{"formula": "La2PdGa12", "sg": "P4/nbm", "xc": "r2SCAN meta-GGA", "E_hull [meV atom⁻¹]": 7, "cohesive energy Ec [eV atom⁻¹]": 3.57, "DOS(EF) [per eV per atom]": 0.27, "unenhanced Sommerfeld coefficient γ [mJ/(mol K²)]": 9.6, "mass per unit volume [g/cc]": 6.91}
{"formula": "Co2LaSiP", "sg": "I4mm", "xc": "PBEsol+DMFT", "γ [mJ/(mol K²)]": 28.635}
{"formula": "Pd2SrSi", "sg": "Cmcm", "xc": "r2SCAN meta-GGA", "E_hull [meV atom⁻¹]": 0.0, "cohesive energy Ec [eV atom⁻¹]": 4.45, "DOS(EF) [per eV per atom]": 0.38, "unenhanced Sommerfeld coefficient γ [mJ/(mol K²)]": 3.60, "mass per unit volume [g/cc]": 6.72}
{"formula": "Nb2NiS4Se2", "sg": "C2/m", "xc": "PBEsol+DMFT", "γ [mJ/(mol K²)]": 4.509}
{"formula": "Ga3PtSr3Ge2", "sg": "P-62m", "xc": "r2SCAN meta-GGA", "E_hull [meV atom⁻¹]": 127, "cohesive energy Ec [eV atom⁻¹]": 3.67, "DOS(EF) [per eV per atom]": 0.36, "unenhanced Sommerfeld coefficient γ [mJ/(mol K²)]": 7.56, "mass per unit volume [g/cc]": 6.57, "ΔHf (incl. SOC) [eV atom⁻¹]": -0.631}
{"formula": "NbC", "sg": "Amm2", "xc": "PBEsol+DMFT", "γ [mJ/(mol K²)]": 4.320, "measured": "NbC (Fm-3m): Sommerfeld coefficient 2.84 mJ/(mol K²) (nearly stoichiometric, composition closest to 1:1)"}
{"formula": "YZr3", "sg": "Cmcm", "xc": "r2SCAN meta-GGA", "E_hull [meV atom⁻¹]": 80, "cohesive energy Ec [eV atom⁻¹]": 5.22, "DOS(EF) [per eV per atom]": 0.64, "unenhanced Sommerfeld coefficient γ [mJ/(mol K²)]": 6.04, "mass per unit volume [g/cc]": 5.94}
{"formula": "Nb2B", "sg": "Pnnm", "xc": "PBEsol+DMFT", "γ [mJ/(mol K²)]": 5.874}
{"formula": "RhMoP", "sg": "P-62m", "xc": "r2SCAN meta-GGA", "E_hull [meV atom⁻¹]": 37, "cohesive energy Ec [eV atom⁻¹]": 5.44, "DOS(EF) [per eV per atom]": 0.37, "unenhanced Sommerfeld coefficient γ [mJ/(mol K²)]": 2.64, "mass per unit volume [g/cc]": 9.36}
{"formula": "Mo3GeSi5", "sg": "I4mm", "xc": "PBEsol+DMFT", "γ [mJ/(mol K²)]": 1.863}
{"formula": "L12 Ni3Ge", "sg": "Pm-3m", "xc": "PBEsol+DMFT", "γ [mJ/(mol K²)]": 7.832}
{"formula": "Sn3Y5S", "sg": "P63/mcm", "xc": "r2SCAN meta-GGA", "E_hull [meV atom⁻¹]": 0.0, "cohesive energy Ec [eV atom⁻¹]": 4.98, "DOS(EF) [per eV per atom]": 0.47, "unenhanced Sommerfeld coefficient γ [mJ/(mol K²)]": 9.90, "mass per unit volume [g/cc]": 5.86, "ΔHf (incl. SOC) [eV atom⁻¹]": -1.275}